Calculated properties

| Crystal | Space group | System | Functional | Result |
|---|---|---|---|---|
| NbAl2 | #191 | - | r²SCAN | DOS near EF (about ±0.4 eV) 0.624 states/eV per atom |
| Sc4SbS2 | #63 | -3% (001) biaxial strain | HISS | DOS near EF (about ±0.4 eV) 0.370 states/eV per atom; energy difference ΔE with respect to the unstrained lattice 18.39 meV atom⁻¹; average in-plane stress (tensile positive) -4.922 GPa |